hybrid DFT (HSE06) run on ordered Hf0.5Zr0.5O2 (Pc), Ga(Hf)-Ga(Hf), atomically ordered alloy (remark: the host may rearrange around Ga_Hf–Ga_Hf(+1); a lower state of Ga_Hf–Ga_Hf(+1) may be missing; the host may rearrange around Ga_Hf(+1)) finished: binding energy of the complex (isolated defects minus complex) for Fermi level at the host's own trapped hole's level = 1.50 eV
DFT (r2SCAN) run on intermetallic Ca6Mg7 (R-3m) finished: shear modulus G = 15.0 GPa, elastic modulus (E) = 38.0 GPa, Poisson ratio = 0.27, calculated density = 1.69 g cm⁻³, bulk modulus B = 27.4 GPa, universal anisotropy index (5G_V/GR + KV/KR − 6) = 0.35